Task: estimate the BEEF-vdW result for hafnium gallium sulfide (HfGaS) (P4/nmm).
Answer: density of states within about 0.4 eV of the Fermi level 0.371 states/eV per atom

Q: What does PBEsol give for intermetallic Nb6WZn (I4/mmm)?
A: The density of states within about 0.4 eV of the Fermi level is 0.983 states/eV per atom.

Task: estimate the TM result for PdCo3SiGe3 (Cm).
Answer: density of states within about 0.4 eV of the Fermi level 0.570 states/eV per atom

Q: What does r2SCAN+rVV10 give for intermetallic Ti3RuRh2 (P4/mmm)?
A: The density of states within about 0.4 eV of the Fermi level is 1.022 states/eV per atom.

Q: What does MVS give for iron bismuth oxide (FeBi2O6) (P42/mnm)?
A: The density of states within about 0.4 eV of the Fermi level is 0.317 states/eV per atom, the spin polarisation near the Fermi level is 5.45 % and the largest spin moment on one atom is 3.472 μB.

Task: estimate the HSE06 result for yttrium nickel silicide (YNi4Si6) (I-42m).
Answer: density of states within about 0.4 eV of the Fermi level 0.275 states/eV per atom

Task: estimate the mTASK result for AgAu5O4 (C2/m).
Answer: density of states within about 0.4 eV of the Fermi level 0.362 states/eV per atom

Q: What does PBEsol give for dysprosium nickel antimonide (DyNiSb) (P42/mmc)?
A: The density of states within about 0.4 eV of the Fermi level is 2.082 states/eV per atom, the spin polarisation near the Fermi level is -71.68 %, the largest spin moment on one atom is 4.650 μB and the energy relative to the F-43m order is 402.2 meV/atom.

Task: estimate the PBEsol result for LaZrCo2SiGe (P2/c) (superlattice, 2/2 stacking).
Answer: density of states within about 0.4 eV of the Fermi level 0.765 states/eV per atom

Q: What does HSE06 give for Mn3Cu5 (P2/m)?
A: The density of states within about 0.4 eV of the Fermi level is 0.291 states/eV per atom and the largest spin moment on one atom is 4.140 μB.

Task: estimate the PBEsol result for vanadium incorporated on the titanium sublattice in intermetallic TiNi7 (Fm-3m) (on 1 of 4 sublattice sites).
Answer: density of states within about 0.4 eV of the Fermi level 1.313 states/eV per atom, spin polarisation near the Fermi level -25.08 %, net spin moment of the cell 7.332 μB and largest spin moment on one atom 0.543 μB

Q: What does PBEsol give for HfZrCSi (Pm)?
A: The density of states within about 0.4 eV of the Fermi level is 0.333 states/eV per atom.